DFT results

crystal; symmetry; method; remark; E_mix (ref. Cu3In and Ni3In, both P63/mmc) [meV atom⁻¹]
CuNi2In; Cmcm; WC; doubtful: it includes the strain energy of another functional's geometry; -26.91